First-principles data

At the r2SCAN level, ScNiZn$_{4}$ (Pmma, no. 51) shows a ΔE$_{hull}$ of 39 meV per atom, an atomisation energy per atom of 2.73 eV per atom, a Fermi-level density of states of 0.41 per eV per atom, a bare Sommerfeld coefficient of 5.76 mJ/(mol K²) and a crystallographic density D$_{x}$ of 6.74 g/cc.
At the r²SCAN+rVV10 level, Rb2Pt3CmS6 (Fmmm) shows a ΔE$_{hull}$ of 43 meV per atom, an atomisation energy per atom of 4.68 eV per atom, a Fermi-level density of states of 0.17 per eV per atom, a bare Sommerfeld coefficient of 0.47 ×10⁻⁴ k_B/K per atom, a crystallographic density D$_{x}$ of 6.70 g/cc and a total magnetization of 6.02 μB per formula unit.
According to r2SCAN, YZr$_{3}$Fe$_{8}$ (R3m, no. 160) has a ΔE$_{hull}$ of 18 meV per atom, an atomisation energy per atom of 5.01 eV per atom, a Fermi-level density of states of 0.52 per eV per atom, a bare Sommerfeld coefficient of 14.6 mJ/(mol K²) and a crystallographic density D$_{x}$ of 7.31 g/cc.
At the r2SCAN level, Sr$_{2}$MnPt$_{3}$Ga$_{4}$ (P$\bar{4}$m2, no. 115) shows a ΔE$_{hull}$ of 32 meV per atom, an atomisation energy per atom of 4.31 eV per atom, a Fermi-level density of states of 0.51 per eV per atom, a bare Sommerfeld coefficient of 12.1 mJ/(mol K²), a crystallographic density D$_{x}$ of 9.14 g/cc and a ΔH$_{f}$ (incl. SOC) of -0.772 eV per atom.
At the r2SCAN level, Sc$_{2}$ZrPt$_{3}$ (Cmmm, no. 65) shows a ΔE$_{hull}$ of 90 meV per atom, an atomisation energy per atom of 6.32 eV per atom, a Fermi-level density of states of 0.73 per eV per atom, a bare Sommerfeld coefficient of 10.26 mJ/(mol K²), a crystallographic density D$_{x}$ of 11.72 g/cc and a ΔH$_{f}$ (incl. SOC) of -1.167 eV per atom.
According to r2SCAN, CoNi2RhIr (P21/m) has a ΔE$_{hull}$ of 43 meV per atom, an atomisation energy per atom of 5.30 eV per atom, a Fermi-level density of states of 1.05 per eV per atom, a bare Sommerfeld coefficient of 12.40 mJ/(mol K²), a crystallographic density D$_{x}$ of 12.83 g/cc and a ΔH$_{f}$ (incl. SOC) of 0.017 eV per atom.
At the r2SCAN level, Ca3Ru4Ga4 (I-43m) shows a ΔE$_{hull}$ of 14 meV per atom, an atomisation energy per atom of 4.27 eV per atom, a Fermi-level density of states of 0.31 per eV per atom, a bare Sommerfeld coefficient of 8.1 mJ/(mol K²) and a crystallographic density D$_{x}$ of 6.02 g/cc.
At the r2SCAN level, Mn12SiP3 (P1) shows a ΔE$_{hull}$ of 44 meV per atom, an atomisation energy per atom of 3.69 eV per atom, a Fermi-level density of states of 0.61 per eV per atom, a bare Sommerfeld coefficient of 23.2 mJ/(mol K²) and a crystallographic density D$_{x}$ of 6.16 g/cc.
According to r²SCAN+rVV10, Au$_{2}$GaBr$_{6}$ (C2/c, no. 15) has a ΔE$_{hull}$ of 93 meV per atom, an atomisation energy per atom of 2.56 eV per atom, a Fermi-level density of states of 0.21 per eV per atom, a bare Sommerfeld coefficient of 4.59 mJ/(mol K²), a crystallographic density D$_{x}$ of 4.86 g/cc and a ΔH$_{f}$ (incl. SOC) of -0.375 eV per atom.
According to r2SCAN, HfTi$_{5}$Pd$_{6}$ (Cmmm, no. 65) has a ΔE$_{hull}$ of 62 meV per atom, an atomisation energy per atom of 5.08 eV per atom, a Fermi-level density of states of 0.81 per eV per atom, a bare Sommerfeld coefficient of 23.0 mJ/(mol K²), a crystallographic density D$_{x}$ of 9.22 g/cc and a ΔH$_{f}$ (incl. SOC) of -0.551 eV per atom.
According to r2SCAN, TiTaNiPt (P4mm, no. 99) has a ΔE$_{hull}$ of 102 meV per atom, an atomisation energy per atom of 6.29 eV per atom, a Fermi-level density of states of 0.53 per eV per atom, a bare Sommerfeld coefficient of 5.00 mJ/(mol K²), a crystallographic density D$_{x}$ of 13.38 g/cc and a ΔH$_{f}$ (incl. SOC) of -0.542 eV per atom.
According to r2SCAN, PtAu$_{2}$Zn$_{6}$ (Fmmm, no. 69) has a ΔE$_{hull}$ of 47 meV per atom, an atomisation energy per atom of 2.64 eV per atom, a Fermi-level density of states of 0.24 per eV per atom, a bare Sommerfeld coefficient of 5.04 mJ/(mol K²), a crystallographic density D$_{x}$ of 12.24 g/cc and a ΔH$_{f}$ (incl. SOC) of -0.264 eV per atom.
According to r2SCAN, CaIn (I4/mmm, no. 139) has a ΔE$_{hull}$ of 0.0 meV per atom, an atomisation energy per atom of 2.83 eV per atom, a Fermi-level density of states of 0.39 per eV per atom, a bare Sommerfeld coefficient of 1.86 mJ/(mol K²) and a crystallographic density D$_{x}$ of 4.55 g/cc.
According to r2SCAN, Sr2TiRuO6 (P4/mmm) has a ΔE$_{hull}$ of 15 meV per atom, an atomisation energy per atom of 5.91 eV per atom, a Fermi-level density of states of 0.12 per eV per atom, a bare Sommerfeld coefficient of 2.8 mJ/(mol K²) and a crystallographic density D$_{x}$ of 5.80 g/cc.
At the r2SCAN level, LaPtCuGa$_{5}$ (Imm2, no. 44) shows a ΔE$_{hull}$ of 65 meV per atom, an atomisation energy per atom of 4.03 eV per atom, a Fermi-level density of states of 0.36 per eV per atom, a bare Sommerfeld coefficient of 6.88 mJ/(mol K²), a crystallographic density D$_{x}$ of 8.58 g/cc and a ΔH$_{f}$ (incl. SOC) of -0.564 eV per atom.
At the r2SCAN level, Y4In3Ga (Pmm2) shows a ΔE$_{hull}$ of 17 meV per atom, an atomisation energy per atom of 3.95 eV per atom, a Fermi-level density of states of 0.60 per eV per atom, a bare Sommerfeld coefficient of 11.36 mJ/(mol K²) and a crystallographic density D$_{x}$ of 5.87 g/cc.